DFT results

compound & symmetry & case & functional & result \\
\hline
monoclinic HfO2 & P21/c & Al on Hf's site next to Lu on Hf's site & r2SCAN meta-GGA & lowest energy found relative to the nearest pair (charge -2, 4.54 Å apart) 0.14 eV \\
monoclinic Ga2O3 & - & defect pair of a C substitutional on O and a Cl substitutional on O & r2SCAN meta-GGA & lowest energy found relative to the nearest pair (charge -1, 4.01 Å apart) 0.59 eV; lowest energy found relative to the nearest pair (charge -1, 4.41 Å apart) 0.76 eV \\